crystal & space group & method & result \\
\hline
HfZrSi$_{2}$O$_{8}$ & Pm & GGA-PBEsol & unit cell volume 127.7 Å³; number of formula units Z 1 \\
YScN$_{2}$ & P3m1 & GGA-PBEsol & unit cell volume 60.55 Å³; number of atoms in the cell 4; volume per atom 15.14 Å³ \\
rock-salt TaC & - & rSCAN & unit cell volume (Z = 4) 88.56 Å³ \\
trigonal Se & P3121 & r²SCAN+rVV10 & unit cell volume 80.97 Å³; number of atoms in the cell 3 \\
Tl$_{2}$SrBr$_{4}$ & C2/m & r²SCAN+rVV10 & unit cell volume 472.6 Å³; number of atoms in the cell 14 \\
Y$_{2}$Ga & Pnma & r²SCAN & unit cell volume (12 atoms) 320.9 Å³ \\
L11 CuNi & R$\bar{3}$m & GGA-PBEsol & unit cell volume (hexagonal axes, 6 atoms) 64.97 Å³ \\
Zn$_{2}$Zr$_{3}$O$_{8}$ & C2/m & LDA & unit cell volume (Z = 2) 319.2 Å³; volume per atom 12.28 Å³ \\
Pd$_{2}$PtAuZn & Cmcm & r²SCAN & unit cell volume (Z = 4) 301.3 Å³ \\
NiIn5 & I4/mcm & WC & unit cell volume 526.9 Å³; number of atoms in the cell 24 \\
LiSr$_{4}$Nb$_{3}$O$_{12}$ & Im$\bar{3}$m & r²SCAN & unit cell volume 521.1 Å³; number of formula units Z 2 \\
CaC2-II & C2/c & PET-MAD-S 1.6 (machine-learned potential) & unit cell volume 197.2 Å³; number of formula units Z 4; volume per atom 16.43 Å³ \\